Calculated properties

Compound; Symmetry; Case; Method; Remark; Result
Sr₅Rh₂Sb; I4/mcm; -; r2SCAN; -; net magnetic moment 0.07 μB/atom
CeYbS3; Cmcm; -; r2SCAN; -; largest spin moment within a sphere 0.70 μB
AgBi₂RhO₆; R3; -; HSE06 + spin-orbit coupling; -; "undoped Seebeck coefficient (600 K) -322 μV/K; undoped Seebeck coefficient (900 K) -234 μV/K"
CaBiO₃; R3; -; r2SCAN; -; "nearest neighbours (Bi–O) 2.09 Å; nearest neighbours (Ca–O) 2.32 Å"
CaPt₅; P6/mmm; -; r2SCAN; -; "mean on site force constant (Ca) 50 N/m; mean on site force constant (Pt) 197 N/m"
Ca₂ZrTiSi₂O₁₀; P-1; absolute temperature 600 K; r2SCAN; -; "frequency below which heat is carried (50%) 117 cm-1; frequency below which heat is carried (90%) 650 cm-1"
Sc₆FeCu₅; Immm; -; r2SCAN; -; density 5.31 g/cm³
Sc₃Ni₂IrSn₃; P-62m; -; r2SCAN; -; "reflectance (450 nm) 44 %; reflectance (550 nm) 55 %; reflectance (633 nm) 52 %; reflectance (650 nm) 52 %"
Na₃PdAs₃; C2/m; -; r2SCAN; -; "unscreened plasma energy of free electrons 2.89 eV; least unscreened plasma energy over polarisations 2.17 eV; lowest plasmon 14.53 eV; sunlight absorbed by an opaque piece 62 %; daylight through a 10 nm film 50 %; width of hyperbolic range 0.00 eV"
La2Zr2O7; Cmc21; -; r2SCAN; -; "electrons per atom (filled shells, La 5d) 1.1; band centre from the valence band top (filled shells, La 5d) -2.20 eV; electrons per atom (filled shells, La 4f) 0.2; band centre from the valence band top (filled shells, La 4f) -1.21 eV; electrons per atom (filled shells, Zr 4d) 1.8; band centre from the valence band top (filled shells, Zr 4d) -2.67 eV"
Ta5Mo; Cmmm; -; MACE-MPA-0 (machine-learned potential); -; bulk modulus 229 GPa
CaRhBN; P4/nmm; -; r2SCAN; -; "colour CIELAB (L*) 76; colour CIELAB (a*) 1; colour CIELAB (b*) 1; colour CIELAB (C*) 2"
Li₅TaO₅; C2/m; temperature: 300, grain: 20; HSE06; -; lattice thermal conductivity along c at 300 K by the Boltzmann equation in HSE06 3.38 W/(m K)
CsTl₃F₆; P2₁/c; -; r2SCAN; -; "field gradient Vzz (Cs) -11.9 ×10²¹ V/m²; field gradient's asymmetry (Cs) 0.39; quadrupole coupling size (Cs) 0.983 MHz; highest NQR line (Cs) 0.207 MHz"
Ca₂SnO₄; Pbam; -; r2SCAN; -; specific heat at 300 K 0.538 J/(g K)
Mg7Pd2Ga2; C2/m; -; isotropic Eliashberg theory in r2SCAN; -; superconducting temperature by isotropic Eliashberg theory in r2SCAN, with any correction for spin-orbit coupling 0.0 K
Ti₂PtGa₂; P4/mbm; -; r2SCAN; -; "plasma frequency 2.22 eV; rms Fermi velocity 2.40 ×10⁵ m/s; resistivity times mean free path 25.8 ×10⁻¹⁶ Ω m²; lowest plasma frequency 1.88 eV; highest plasma frequency 2.78 eV; resistivity times mean free path along best axis 17.8 ×10⁻¹⁶ Ω m²"
Nb₃C₂; Fddd; -; r2SCAN; -; "density 7.66 g/cm³; energy above competing phases 21 meV/atom; cohesive energy 7.54 eV/atom; states at Fermi level 0.54 per eV per atom"
WMoS₂Se₂; P-6m2; -; BEEF-vdW; -; formation energy -0.72 eV/atom
C₁₆H₁₂NiO₁₂; P-1; -; HSE06; -; theoretical least direct gap 3.38 eV
Ag₂MgSiSe₄; I-42m; -; r2SCAN+rVV10; -; "electron density of states mass 0.17 m_e; effective density of conduction states at 300 K 1.8e+18 per cm³; distance to the next conduction band 1.43 eV; hole mass 1.1 m_e; hole density of states mass 2.8 m_e; effective density of valence states at 300 K 1.2e+20 per cm³"
Ba2ScAlS5; Cmc21; at 300 K; r2SCAN+rVV10; -; "lattice thermal conductivity within one 100 nm grain (a) 3.5 W/(m K); lattice thermal conductivity within one 100 nm grain (b) 0.85 W/(m K); lattice thermal conductivity within one 100 nm grain (c) 1.2 W/(m K)"
Na₂CaCl₄; C2/m; -; evGW0@r2SCAN; -; theoretical band gap 8.59 eV
Co₄Zn; I4/m; -; r2SCAN; without LO-TO splitting; highest zone-center phonon frequency 269 cm-1
benitoite-type BaSi₄O₉; -; Siᵢ defect, under the most favorable growth conditions for the defect; r2SCAN with HSE06 band edges; -; formation energy with Fermi level in mid gap 3.99 eV
Co8RhSe8; Fm-3m; -; r2SCAN; -; bulk modulus 72 GPa
ZrFe; Pm-3m; -; r2SCAN; -; "states at the Fermi level per eV per atom of its element (Zr 4d) 0.31; states at the Fermi level per eV per atom of its element (Fe 3d) 0.44"
SrMg4Ag; Pmma; -; r2SCAN; -; "states at the Fermi level per eV per atom of its element (Sr 4d) 0.95; states at the Fermi level per eV per atom of its element (Ag 4d) 0.022"
La₆IrO₁₂; R-3; -; r2SCAN; -; "electron mass (in the ab plane) 47 m_e; electron mass (along c) 26 m_e"
Ba₂SnVO₆; I4/mmm; -; HSE06; -; "electronic permittivity 4.77; refractive index 2.18; birefringence 0.085; reflectance below the gap 0.138; electronic polarisability 17.6 Å³ per formula unit"
Sn2Si3C2Ge3; C2; Ga substituting for Sn, 1 in 6; r2SCAN; -; substitution energy -0.27 eV
GaSiTe; R-3m; absolute temperature 600 K; r2SCAN+rVV10; -; "median speed (heat carriers along the best direction) 1.8 km/s; median lifetime (heat carriers along the best direction) 35 ps"